According to r2SCAN+rVV10 shifted to the HSE06 gap, C5H3ClN2O2 (P21/c) has a direct absorption onset at α = 1 μm⁻¹ of 3.63 eV, a calculated offset of the absorption onset above the band gap of 0.00 eV, a direct absorption onset at α = 10 μm⁻¹ of 3.86 eV, an α_dir(589 nm) of 0.00 per μm and an ideal solar conversion efficiency of a 0.5 micron thick PV cell without phonon-assisted absorption of 0.8 %.
According to HSE06 hybrid DFT, InAg₇ (Pmmm) (fixed Ag₇Al cell) has a density of electronic states g(E) within roughly 0.2 eV on either side of the Fermi level of 0.218 states/eV per atom.
According to PBEsol+D3, Al₃Ga₃As₂Sb₄ (P3m1) (-2.4% equibiaxial strain in (101̄0)) has a calculated band-gap energy of 0.00 eV.
At the r2SCAN+rVV10 level, NaRb₂SbCl₆ (P2₁/c) shows a magnitude of the Na quadrupole coupling constant of 0.245 MHz, a highest Na NQR frequency of 0.129 MHz, a V_zz at the Sb nucleus of -0.52 ×10²¹ V/m², a Sb-site field-gradient asymmetry parameter of 0.71, a magnitude of the Sb quadrupole coupling constant of 6.76 MHz and a highest Sb NQR frequency of 1.88 MHz.
At the DFT (PBEsol) level, Te₂SeSO₈ (Cm) (+1% equibiaxial strain in (010)) shows a lowest zone-centre optic mode frequency (negative when imaginary) of -58.54 cm^-1, an ε_∞ (isotropic average) of 4.678 and an orientationally averaged refractive index in the long-wavelength limit of 2.163.
According to r2SCAN shifted to the HSE06 gap, PuScCdO₆ (P3̄1c) has a n_⊥c (λ = 589 nm) of 2.48 and an index of refraction along c at a wavelength of 589 nm of 2.24.
At the r2SCAN+rVV10 level, the AlInAs₂(112) [P4̄m2] [zincblende (110)]/AgInSe₂(110) [I4̄2d] heterointerface, coincidence cell 2 (remark: not checked against measurements) shows a hole barrier from AlInAs₂ into AgInSe₂ of 0.17 eV and an electron barrier from AgInSe₂ into AlInAs₂ of 0.95 eV.
At the HSE06 with spin–orbit coupling level, mobile holes (h⁺) in Ga₃LaSrO₇ (Cmm2) shows a thermoelectric power (TEP) at 600 K with doping of 1e+18 per cubic centimetre of 726 uV/K, a thermoelectric power (TEP) at 600 K with doping of 1e+19 per cubic centimetre of 528 uV/K, a thermoelectric power (TEP) at 600 K with doping of 1e+20 per cubic centimetre of 332 uV/K and a thermoelectric power (TEP) at 600 K with doping of 1e+21 per cubic centimetre of 152 uV/K.
At the r2SCAN meta-GGA level, InNbS2 (P-6m2) shows a volume-specific absorption cross-section σ_abs/V of a small sphere in H₂O (400–700 nm) of 10 μm²/μm³ and a volume-specific absorption cross-section σ_abs/V of a small sphere in H₂O (700–1350 nm) of 5.5 μm²/μm³.
At the r2SCAN+rVV10 level, Sn₄BiTe₂Se (P2/m) shows a bismuth 6s density of states at the Fermi energy per eV per bismuth atom of 0.020, a bismuth 6p density of states at the Fermi energy per eV per bismuth atom of 0.67, a tin 5s density of states at the Fermi energy per eV per tin atom of 0.16, a tin 5p density of states at the Fermi energy per eV per tin atom of 0.21, a tellurium 5s density of states at the Fermi energy per eV per tellurium atom of 0.025 and a tellurium 5p density of states at the Fermi energy per eV per tellurium atom of 0.35.
At the r2SCAN meta-GGA level, PdNiSc₂ (Fm3̄m) shows an E_f of -0.67 eV atom⁻¹.
According to HSE06 hybrid DFT, ZrRu3O8 (Immm) (on the lattice of TiRu3O8) has a calculated band-gap energy of 0.00 eV.
According to DD-RSH-CAM, Li incorporated on the Mg sublattice in ilmenite-type MgGeO₃ (remark: further charges may be stable) has a (0/-1) thermodynamic transition level above the valence band edge of 2.35 eV and a (0/-1) thermodynamic transition level below the conduction band edge of 5.33 eV.
According to r2SCAN meta-GGA, BiLaO₂Se (P2₁/m) (temperature: 300 K) has a cubic force at classical thermal amplitudes (% of harmonic) of 16, a percentage contribution of four-phonon processes to the scattering of heat-carrying phonons of 9 and a tunnelling contribution as a percentage of thermal conductivity of 8.
Measurements on K4Si23 (Pm-3n) find a = 10.3 Å (single crystal). At the r2SCAN meta-GGA level, type-I clathrate K₄Si₂₃ shows a cell length a of 10.294 angstrom.
According to r2SCAN+rVV10, the (010) surface of BeSnAsP (Cc) has a surface semilocal EA of 4.19 eV and a surface ionization potential (semilocal DFT) of 5.16 eV.
According to r2SCAN+rVV10 with HSE06 band edges, the AlInP₂(112) [P4̄m2] [zincblende (110)]/Lu₂O₃(110) [Ia3̄] heterointerface has a hole barrier from AlInP₂ into Lu₂O₃ of 1.67 eV and an electron barrier from Lu₂O₃ into AlInP₂ of -1.86 eV.
At the DD-RSH-CAM level, interstitial O in MgS2O7 (P-1) shows a (-1/-2) thermodynamic transition level above the valence band edge of 5.43 eV and a (-1/-2) thermodynamic transition level below the conduction band edge of 6.01 eV.
According to HSE06 hybrid DFT, neutral antisite Co on the Li sublattice in CoLiPO₄ (C2/c) (42-atom cell, μ_i = μ_i(pure element)) (remark: doubtful: it includes the strain energy of another functional's geometry) has an energy of formation of 3.47 eV.
At the r2SCAN meta-GGA level, U₂PaNiS₅ (Cmc2₁) shows a μ_Ni of -0.09 μ_B and a μ_Pa of 0.75 μ_B.
At the r2SCAN meta-GGA level, Ga₄CuIr₃Y₂ (P4̄m2) shows a density of states at the Fermi level with spin-orbit coupling of 0.53 per eV per atom.
According to r2SCAN meta-GGA, Bi3GaMo2O12 (P-4) has a bulk modulus B of 64 GPa.
At the r2SCAN meta-GGA level, paramontroseite VO2 (Pnma) shows a shear modulus of 59 GPa and a modulus of elasticity of 145 GPa.
At the r2SCAN meta-GGA level, ZnAu₂Ba₅ (I4/mcm) (remark: metallic, and in good metals electrons carry most of the heat) shows a Pugh's ductility index (B/G) of 3.48, a v_l of 2.15 km s⁻¹, a S-wave velocity V_S of 0.98 km s⁻¹, an average sound velocity of 1.11 km s⁻¹, a T_Debye of 96 K and a glass limit of κ_lat of 0.20 W/(m K).
At the r2SCAN+rVV10 level, C₄H₄O₄Pb (P2₁/c) shows a minimum H–C interatomic distance of 1.09 angstrom, a minimum C–O interatomic distance of 1.25 angstrom and a minimum Pb–O interatomic distance of 2.58 angstrom.
According to PBE0, CdCuCsS₂ (Cmme) has a calculated minimum direct energy gap of 4.176 eV.
At the r2SCAN+rVV10 level, Sr5RhCl5 (C2/m) shows an average QTAIM atomic volume of Sr of 21.2 Å3, an average QTAIM atomic volume of Rh of 52.1 Å3 and an average QTAIM atomic volume of Cl of 36.3 Å3.
At the HSE06 hybrid DFT level, the (100) surface of MnFeCoNi (I-4m2) (3.5 Å film) shows a calculated band-gap energy of 0.00 eV.
At the r2SCAN meta-GGA level, AlWFe₂ (Fm3̄m) shows a shear modulus of 122 GPa and a modulus of elasticity of 300 GPa.
At the SCAN level, Cd₂HgSSe₂ (Cm) (remark: doubtful: it includes the strain energy of another functional's geometry) shows an E_f of -0.56 eV atom⁻¹.
At the DFT (PBEsol) level, Cu₂MgSrGe₂ (P3̄m1) shows a lowest zone-centre optic mode frequency (negative when imaginary) of 81.56 cm^-1, a phonon contribution to the basal-plane electrical resistivity at room temperature of 15.76 μΩ·cm, a phonon-induced electrical resistivity in the c direction at room temperature of 25.84 μΩ·cm, an electron-phonon coupling constant λ of 0.353 and a mean free path of electrons at room temperature of 8.777 nm.
At the r2SCAN meta-GGA level, ScOsB2 (Pnma) shows a magnitude of the B quadrupole coupling constant of 0.557 MHz and a highest B NQR frequency of 0.295 MHz.